Mg3Nb6O11 (space group P-3m1), Cu substituting for Mg (4-fold site), 1 in 6; HSE06; calculated gap between the highest occupied and lowest unoccupied levels: 0.000 eV; maximum site-projected spin moment: 0.055 μ_B